{"formula": "C5H4", "sg": "Pm", "xc": "r2SCAN+rVV10", "total magnetic moment per atom [Bohr magnetons per atom]": 0.0}
{"formula": "hexagonal niobium diselenide (0001)/rock-salt neodymium monotelluride (100) interface", "xc": "r2SCAN+rVV10", "work of separation W_sep [J m⁻²]": 1.59, "d_min (film–substrate) [angstrom]": 2.78, "contact potential difference V_CPD [eV]": 2.66}
{"formula": "Rb5N2I4", "sg": "P2/m", "xc": "r2SCAN+rVV10", "N_v at 300 K [cm^-3]": 7.7e+20}
{"formula": "RbNiNpSe3", "sg": "P21/m", "xc": "r2SCAN+rVV10", "abs(m_spin) on Ni (SOC) [μ_B]": 1.10, "abs(m_spin) on Np (SOC) [μ_B]": 3.23, "abs(m_spin) on Se (SOC) [μ_B]": 0.11}
{"formula": "Co3Ni2Rh", "sg": "Fddd", "xc": "DFT (r2SCAN)", "NN Ni–Ni separation [angstrom]": 2.45, "shortest Co–Ni bond length [angstrom]": 2.49, "NN Co–Co separation [angstrom]": 2.50, "shortest Co–Rh bond length [angstrom]": 2.50}
{"formula": "PtAg", "sg": "Fd-3m", "xc": "DFT (r2SCAN)", "remark": "doubtful", "D(E) averaged from about 0.2 eV below to about 0.2 eV above E_F [states/eV per atom]": 0.464}
{"formula": "Zn0.125Cd0.8125Mg0.0625Te/Hg0.375Mg0.625Te on CdTe(110)", "xc": "HSE06 + SOC", "electron barrier from Zn0.125Cd0.8125Mg0.0625Te into Hg0.375Mg0.625Te [eV]": -0.076, "hole barrier from Zn0.125Cd0.8125Mg0.0625Te into Hg0.375Mg0.625Te [eV]": 0.155, "calculated energy gap of Zn0.125Cd0.8125Mg0.0625Te [eV]": 1.331, "calculated energy gap of Hg0.375Mg0.625Te [eV]": 1.409}
{"formula": "Mg12Ga14Sn2Se21S14", "sg": "P-3", "xc": "HSE06+D3", "total magnetic moment per atom [Bohr magnetons per atom]": 0.0}
{"formula": "Rb2Ac2USe6", "sg": "C2/m", "xc": "r2SCAN+rVV10", "convex hull distance ΔE_hull [meV atom⁻¹]": 60, "atomisation energy per atom [eV atom⁻¹]": 4.77, "density [g/cc]": 5.43, "formation energy E_f calculated with spin–orbit coupling (SOC) [eV atom⁻¹]": -1.904}
{"formula": "La2Rh3PtSi4", "sg": "P-4m2", "xc": "DFT (r2SCAN)", "avg. Bader charge (La) [e]": 1.58, "avg. Bader charge (Rh) [e]": -1.15, "avg. Bader charge (Pt) [e]": -1.30, "avg. Bader charge (Si) [e]": 0.39}
{"formula": "BaPt3Ga2", "sg": "P6/mmm", "xc": "DFT (r2SCAN)", "shear elastic modulus [GPa]": 56.8, "tensile modulus [GPa]": 149, "ν": 0.31, "density [g/cc]": 12.5, "bulk modulus of elasticity [GPa]": 129, "elastic anisotropy (universal index)": 0.06}
{"formula": "C19H14Cl2O2", "sg": "P-1", "xc": "r2SCAN+rVV10", "conduction-band density-of-states effective mass [m_e]": 9.3, "effective density of states in the conduction band at 300 K [cm^-3]": 7.2e+20, "energy distance from the lowest conduction band to the next [eV]": 0.01, "effective mass (holes) [m_e]": 14, "hole density-of-states effective mass [m_e]": 8.7, "N_v at 300 K [cm^-3]": 6.5e+20}